DFT results

La₂AgGa₇ (P4mm) by r²SCAN -> formation energy relative to the convex hull 6 meV per atom, atomisation energy per atom 3.62 eV per atom, density of states at the Fermi energy 0.26 per eV per atom, Sommerfeld constant without mass enhancement 6.1 mJ/(mol K²), ρ 7.06 g/cm³
amorphous arsenic-tellurium-selenium (25 at.% As, 21 at.% Te and 54 at.% Se) by r2SCAN+rVV10 (remark: a learned potential made the glass) -> vibrational entropy at 300 K 5.38 k_B per atom, zero point energy E_ZP 23.3 meV per atom
ordered Hf₁.₅Ti₀.₅Cu (P4mm) by r²SCAN -> formation energy relative to the convex hull 13 meV per atom, atomisation energy per atom 5.39 eV per atom, density of states at the Fermi energy 0.49 per eV per atom, Sommerfeld constant without mass enhancement 3.45 mJ/(mol K²), ρ 11.12 g/cm³, DFT+SOC formation energy -0.134 eV per atom
PaHSeCl (R3m) by r2SCAN+rVV10 -> formation energy relative to the convex hull 26 meV per atom, atomisation energy per atom 4.80 eV per atom, density of states at the Fermi energy 0.43 per eV per atom, Sommerfeld constant without mass enhancement 4.00 mJ/(mol K²), ρ 6.70 g/cm³, DFT+SOC formation energy -1.495 eV per atom
Sc₃InO (Pm3̄m) by PET-OMAD-S (machine-learned potential) -> lowest zone-center optical phonon frequency (negative if imaginary) 152.8 cm-1, orientation-averaged linear thermal expansion coefficient α_L(300 K) 10.85 ppm/K, overall Grueneisen parameter (T = 300 K) 1.506, heat capacity at 300 K under constant pressure 112.25 J/(mol K), absolute entropy at 298.15 K 133.80 J/(mol K)
Cu4Al with Pt on 5 of 16 Cu sites by r²SCAN (remark: it fails the test of stability) -> (V_compound − V_elements)/V_elements 1.37 %, energy of formation ΔE_f -0.378 eV/atom, energy relative to competing phases 0.097 eV/atom
Co₆Ni₃Ir (P2₁/m) by r²SCAN -> formation energy relative to the convex hull 10 meV per atom, atomisation energy per atom 4.96 eV per atom, density of states at the Fermi energy 0.62 per eV per atom, Sommerfeld constant without mass enhancement 14.6 mJ/(mol K²), ρ 10.82 g/cm³, DFT+SOC formation energy -0.012 eV per atom
amorphous Zn55Si30Ga15 oxide by r2SCAN+rVV10 (remark: a learned potential made the glass) -> vibrational entropy at 300 K 2.36 k_B per atom, zero point energy E_ZP 77.3 meV per atom
Ti2Zn2Al7 (C2/m) by r²SCAN -> formation energy relative to the convex hull 101 meV per atom, atomisation energy per atom 3.62 eV per atom, density of states at the Fermi energy 0.32 per eV per atom, Sommerfeld constant without mass enhancement 8.2 mJ/(mol K²), ρ 3.87 g/cm³
yttrium orthovanadate (YVO₄) (I4₁/amd) by PBEsol -> orientation-averaged linear thermal expansion coefficient α_L(300 K) 3.829 ppm/K, overall Grueneisen parameter (T = 300 K) 0.667, heat capacity at 300 K under constant pressure 111.78 J/(mol K), absolute entropy at 298.15 K 115.56 J/(mol K); vs lab value: linear thermal expansion coefficient = 7.3 10⁻⁶/K, heat capacity = 104 J/(mol K) (single crystal, 300 K)
Hf₄ZnC₂P (P6̄m2) by r²SCAN -> formation energy relative to the convex hull 98 meV per atom, atomisation energy per atom 6.60 eV per atom, density of states at the Fermi energy 0.44 per eV per atom, Sommerfeld constant without mass enhancement 8.24 mJ/(mol K²), ρ 11 g/cm³, DFT+SOC formation energy -0.906 eV per atom
amorphous Al₂₇.₄Hf₅.₁Si₃.₅La₃.₁O₅₆.₆N₄.₃ by r2SCAN+rVV10 (remark: a learned potential made the glass) -> vibrational entropy at 300 K 1.82 k_B per atom, zero point energy E_ZP 86.4 meV per atom